Crystal; Space group; Functional; Result
Sc3Hf; Pmm2; r2SCAN; "hull distance 44 meV atom⁻¹; atomisation energy per atom 4.57 eV/atom; total density of states (TDOS) at E_F 1.18 per eV per atom; band-structure Sommerfeld coefficient γ_band 11.12 mJ/(mol K²); crystallographic density D_x 5.44 g/cm^3; formation enthalpy with spin-orbit coupling 0.039 eV/atom"
Y3Sc2Rh3; Cmcm; r2SCAN; "hull distance 29 meV atom⁻¹; atomisation energy per atom 5.36 eV/atom; total density of states (TDOS) at E_F 0.65 per eV per atom; band-structure Sommerfeld coefficient γ_band 12.32 mJ/(mol K²); crystallographic density D_x 6.24 g/cm^3"
intermetallic BaPt₃Al₅; Cmcm, #63; r2SCAN; "hull distance 7 meV atom⁻¹; atomisation energy per atom 5.09 eV/atom; total density of states (TDOS) at E_F 0.37 per eV per atom; band-structure Sommerfeld coefficient γ_band 7.83 mJ/(mol K²); crystallographic density D_x 8.22 g/cm^3; formation enthalpy with spin-orbit coupling -0.964 eV/atom"
intermetallic Y₂Ru₂Sn; Immm, #71; r2SCAN; "hull distance 46 meV atom⁻¹; atomisation energy per atom 5.32 eV/atom; total density of states (TDOS) at E_F 0.67 per eV per atom; band-structure Sommerfeld coefficient γ_band 7.95 mJ/(mol K²); crystallographic density D_x 7.71 g/cm^3; formation enthalpy with spin-orbit coupling -0.503 eV/atom"
nickel aluminum silicide Ni₆AlSi; P4/mmm, #123; r2SCAN; "hull distance 0.0 meV atom⁻¹; atomisation energy per atom 4.95 eV/atom; total density of states (TDOS) at E_F 0.66 per eV per atom; band-structure Sommerfeld coefficient γ_band 12.40 mJ/(mol K²); crystallographic density D_x 7.92 g/cm^3"
TiNb4Ir5; P4/mmm; r2SCAN; "hull distance 5 meV atom⁻¹; atomisation energy per atom 7.27 eV/atom; total density of states (TDOS) at E_F 0.70 per eV per atom; band-structure Sommerfeld coefficient γ_band 16.5 mJ/(mol K²); crystallographic density D_x 14.65 g/cm^3; formation enthalpy with spin-orbit coupling -0.661 eV/atom"
intermetallic LaRuGa; P4/nmm, #129; r2SCAN; "hull distance 0.0 meV atom⁻¹; atomisation energy per atom 4.96 eV/atom; total density of states (TDOS) at E_F 0.36 per eV per atom; band-structure Sommerfeld coefficient γ_band 2.58 mJ/(mol K²); crystallographic density D_x 7.47 g/cm^3"
intermetallic Zn₃Al; Pmmm, #47; r2SCAN; "hull distance 37 meV atom⁻¹; atomisation energy per atom 1.96 eV/atom; total density of states (TDOS) at E_F 0.27 per eV per atom; band-structure Sommerfeld coefficient γ_band 2.60 mJ/(mol K²); crystallographic density D_x 6.23 g/cm^3"